Q: What does r2SCAN+rVV10 shifted to the HSE06 gap give for Rb3ScAs2 in Ibam, orthorhombic?
A: The computed absorption onset relative to the band gap is 0.76 eV, the threshold energy for direct absorption of 10 per micrometer is 2.38 eV, the direct-transition absorption coefficient α(589 nm) is 3.0 per μm and the maximum theoretical PV efficiency for a 0.5-micrometer-thick absorber (direct absorption only) is 12.6 %.

Q: What does r2SCAN shifted to the HSE06 gap+SOC give for Cs2LiBi in Cmcm, orthorhombic?
A: The computed absorption onset relative to the band gap is 0.30 eV, the threshold energy for direct absorption of 10 per micrometer is 1.75 eV, the direct-transition absorption coefficient α(589 nm) is 26 per μm and the maximum theoretical PV efficiency for a 0.5-micrometer-thick absorber (direct absorption only) is 21.2 %.